Calculated properties

crystal & symmetry & case & theory & theoretical band gap E$_{g}$ [eV] \\
\hline
Rh4Al & I4/m & (110) surface, 4.2 Å film & HISS & 0.0 \\
LiFeBr$_{4}$ & I-4 & - & HSE06 & 3.0 \\